According to HSE06, on the structure from r2SCAN+U, of the electrons alone, at long wavelengths, Y2W2O7 (C2/m) has a Δn of 0.133 and a refractive index n of 2.484.